Calculated properties

Within r2SCAN meta-GGA, BiIrTe in Pmn2<sub>1</sub>, No. 31 is found to have a total magnetic moment of 0.00 μB per formula unit.

Within DFT (PBEsol), Na<sub>2</sub>NiGeO<sub>4</sub> in P-3m1, No. 164 (remark: another spin order may be lower) is found to have a total magnetic moment of 0.87 μB per formula unit.